Calculated properties

compound & space group & theory & result \\
\hline
Bi2Te3 & C2/m & r2SCAN+rVV10 & single-crystal elastic constant C11 41.4 GPa; single-crystal elastic constant C12 7.7 GPa; single-crystal elastic constant C13 12.7 GPa; single-crystal elastic constant C22 68.0 GPa; single-crystal elastic constant C23 22.4 GPa; single-crystal elastic constant C33 36.1 GPa \\
HoMoB$_{4}$ & Pbam, #55 & DFT (r2SCAN) & single-crystal elastic constant C11 499 GPa; single-crystal elastic constant C12 89.1 GPa; single-crystal elastic constant C13 103 GPa; single-crystal elastic constant C22 494 GPa; single-crystal elastic constant C23 112 GPa; single-crystal elastic constant C33 430 GPa \\
Mg$_{2}$MnGaN$_{4}$ & Pmn2$_{1}$, #31 & DFT (r2SCAN) & single-crystal elastic constant C11 280 GPa; single-crystal elastic constant C12 103 GPa; single-crystal elastic constant C13 95.3 GPa; single-crystal elastic constant C22 265 GPa; single-crystal elastic constant C23 113 GPa; single-crystal elastic constant C33 237 GPa \\
ScNbMn$_{4}$ & R3m, #160 & DFT (r2SCAN) & single-crystal elastic constant C11 189 GPa; single-crystal elastic constant C12 5.3 GPa; single-crystal elastic constant C13 14.9 GPa; single-crystal elastic constant C33 160 GPa; single-crystal elastic constant C44 66.6 GPa; single-crystal elastic constant C14 5.0 GPa \\
C$_{8}$H$_{18}$N$_{3}$OP & P-1, #2 & r2SCAN+rVV10 & single-crystal elastic constant C44 6.5 GPa; single-crystal elastic constant C55 3.1 GPa; single-crystal elastic constant C66 6.0 GPa; single-crystal elastic constant C14 1.0 GPa; single-crystal elastic constant C15 2.0 GPa; single-crystal elastic constant C16 2.8 GPa \\
Ti5VC5 & C2/m & DFT (r2SCAN) & single-crystal elastic constant C44 145 GPa; single-crystal elastic constant C55 171 GPa; single-crystal elastic constant C66 145 GPa; single-crystal elastic constant C15 -5.0 GPa; single-crystal elastic constant C25 -0.5 GPa; single-crystal elastic constant C35 3.5 GPa \\
C4H10N4Na2O7 & P-1 & r2SCAN+rVV10 & single-crystal elastic constant C24 -1.8 GPa; single-crystal elastic constant C25 -1.0 GPa; single-crystal elastic constant C26 -3.5 GPa; single-crystal elastic constant C34 4.8 GPa; single-crystal elastic constant C35 -1.9 GPa; single-crystal elastic constant C36 -0.4 GPa \\
MgInAlSe$_{4}$ & I-4, #82 & r2SCAN+rVV10 & single-crystal elastic constant C16 0.5 GPa \\